DFT-r2SCAN predicts that MnRuCo2Pb2 [P-3m1] (remark: another spin order may be lower) has a net moment per formula unit of 6.30 μB.